DFT results

K2SiO3 (#63) / r²SCAN / shear modulus 25 GPa / Young's modulus 64 GPa